{"formula": "ZrV3C4", "sg": "R-3m", "xc": "PET-MAD-S 1.6 (machine-learned potential)", "cell volume V (hexagonal axes) [Å³]": 239.0, "number of atoms in the cell": 24, "volume per atom [Å³]": 9.957}
{"formula": "MgRh5", "sg": "Cm", "xc": "r²SCAN", "cell volume [Å³]": 168.7, "number of formula units Z": 2}
{"formula": "Sb4O5S5", "sg": "P-1", "xc": "GGA-PBE", "unit cell volume [Å³]": 330.2, "number of formula units Z": 1, "volume per atom [Å³]": 23.59}
{"formula": "GaAs", "sg": "P63/mmc", "xc": "GFN1-xTB (tight binding)", "remark": "doubtful: it relaxed to a cell whose proportions differ from the given one's by over 8%", "unit-cell volume [Å³]": 124.5, "number of atoms in the cell": 4, "volume per atom [Å³]": 31.12}
{"formula": "Co2P2O7", "sg": "C2/m", "xc": "HSE", "volume of the conventional unit cell [Å³]": 239.6, "number of atoms in the cell": 22, "volume per atom [Å³]": 10.89}
{"formula": "LaIr2", "sg": "Fd-3m", "xc": "GGA-PBEsol", "cell volume [Å³]": 445.7, "number of formula units Z": 8, "volume per atom [Å³]": 18.57}
{"formula": "Ca4Al2Si2O11", "sg": "C2", "xc": "r²SCAN", "volume of the unit cell (38 atoms) [Å³]": 409.6}
{"formula": "PbS", "sg": "Ima2", "xc": "GGA-PBE", "unit cell volume (32 atoms) [Å³]": 1563}
{"formula": "Zn2InPS2", "sg": "P3m1", "xc": "r2SCAN+rVV10", "conventional cell volume (6 atoms) [Å³]": 129.5}
{"formula": "YNi4Ga4Al4", "sg": "I4/mmm", "xc": "GGA-PBE", "volume of the unit cell [Å³]": 376.5, "number of atoms in the cell": 26}
{"formula": "Mg4ThTi5O16", "sg": "Cm", "xc": "r2SCANh", "unit cell volume (Z = 2) [Å³]": 596.4, "volume per atom [Å³]": 11.47}
{"formula": "Ge3Sn3C2", "sg": "Pmm2", "xc": "PET-OMat-S (machine-learned potential)", "volume of the conventional unit cell [Å³]": 164.6, "number of formula units Z": 1}